Computed values

We ran SCAN on intermetallic HfFeRhTl in F-43m, No. 216 and found that its conventional cell volume (Z = 4) is 254.8 Å³.
We ran MACE-MPA-0 (machine-learned potential) on VMnB2 in Amm2 and found that its conventional cell volume (Z = 2) is 68.60 Å³.
When CuCd2InSe4 (copper cadmium indium selenide) in Cm, No. 8 is calculated with r2SCAN, the conventional cell volume (Z = 2) is 426.8 Å³ and the volume per atom is 26.67 Å³.
When intermetallic Li3YBi2 in P-3m1, No. 164 is calculated with r2SCAN, the conventional cell volume (Z = 1) is 136.1 Å³.
When AsPSc2 in P4/mmm, No. 123 is calculated with PET-OMAD-S (machine-learned potential), the conventional cell volume is 75.96 Å³, the number of formula units Z is 1 and the volume per atom is 18.99 Å³.
We ran PBE on Cs2LiScCl6 (cesium lithium scandium chloride) in R-3m, No. 166 and found that its conventional cell volume (hexagonal axes) is 1761 Å³ and its number of atoms in the cell is 60.
We ran optB88-vdW on LaOSi in R-3m, No. 166 and found that its conventional cell volume (hexagonal axes) is 369.3 Å³ and its number of formula units Z is 6.
We ran MS0 on BrCsHI in Pm, No. 6 (remark: doubtful: it relaxed to a cell whose proportions differ from the given one's by over 8%) and found that its conventional cell volume (Z = 1) is 183.5 Å³ and its volume per atom is 45.88 Å³.
When intermetallic MgLaZnIn in F-43m, No. 216 is calculated with r2SCAN, the conventional cell volume (Z = 4) is 392.3 Å³.
We ran PBE on Zn2ZrTiO6 in C2/m and found that its conventional cell volume (20 atoms) is 256.3 Å³ and its volume per atom is 12.81 Å³.
When K5AlS4 (potassium aluminum sulfide) in I-4, No. 82 is calculated with r2SCAN, the conventional cell volume (Z = 2) is 630.0 Å³ and the volume per atom is 31.50 Å³.
When ScZnRhO4 (scandium zinc rhodium oxide) in Imma, No. 74 is calculated with MACE-MPA-0 (machine-learned potential), the conventional cell volume (Z = 4) is 329.6 Å³.
We ran PBEsol on NaPrO2 (sodium praseodymium oxide) in I4_1/amd, No. 141 and found that its conventional cell volume is 237.4 Å³ and its number of formula units Z is 4.
We ran HSE06 on SbSc2Se in R-3m, No. 166 and found that its conventional cell volume (hexagonal axes, 12 atoms) is 271.1 Å³ and its volume per atom is 22.59 Å³.
When Br2C12F8N2 in C2/c, No. 15 is calculated with r²SCAN+rVV10, the conventional cell volume is 1297 Å³ and the number of formula units Z is 4.
When Al4N3P in R3m, No. 160 is calculated with PBE+D3, the conventional cell volume (hexagonal axes) is 298.4 Å³ and the number of atoms in the cell is 24.
When BCsO2 in R-3c, No. 167 is calculated with r2SCAN, the conventional cell volume (hexagonal axes) is 1360 Å³, the number of formula units Z is 18 and the volume per atom is 18.89 Å³.
We ran r2SCAN on Ba3Sc2O6 (barium scandium oxide) in I4/mmm, No. 139 and found that its conventional cell volume (Z = 2) is 368.7 Å³ and its volume per atom is 16.76 Å³.
When Ti3Sb in Pm-3n is calculated with LAK, the conventional cell volume (8 atoms) is 145.5 Å³.
We ran PET-OMat-S (machine-learned potential) on intermetallic ScZrCo2 in Cmmm, No. 65 and found that its conventional cell volume (Z = 2) is 127.1 Å³.
When Hf3Ru4Sb (hafnium ruthenium antimonide) in R-3m, No. 166 is calculated with BEEF-vdW, the conventional cell volume (hexagonal axes, 24 atoms) is 408.9 Å³.
We ran r²SCAN+rVV10 on Mg3ZnS4 in Cmmm and found that its conventional cell volume is 273.9 Å³ and its number of formula units Z is 2.
We ran r2SCAN on EuO6PdSb in P-31c, No. 163 and found that its conventional cell volume is 235.3 Å³ and its number of formula units Z is 2.
We ran r2SCAN on YZrGa3 in Cmmm and found that its conventional cell volume (Z = 4) is 406.6 Å³.